Calculated properties

DFT (r2SCAN) run on Al3 Hf2 in Fdd2 finished: cell volume per atom = 17.9 Å^3/atom